Calculations on Er4Pt3Ga (Pmm2) with r2SCAN with the coupling to phonons yield a Sommerfeld coefficient γ in r2SCAN of 15.30 mJ/(mol K²).
Calculations on orthorhombic Ti2CaN3 (Immm) with r2SCAN with the coupling to phonons yield a Sommerfeld coefficient γ in r2SCAN of 7.67 mJ/(mol K²).